First-principles data

GaP [R-3m] was studied in r²SCAN, where its unit cell volume (hexagonal axes) equals 247.7 Å³, its number of formula units Z equals 6 and its volume per atom equals 20.64 Å³. Within PET-MAD-S 1.6 (machine-learned potential), CuGaI<sub>4</sub> [C2] is found to have a unit cell volume (Z = 2) of 443.9 Å³.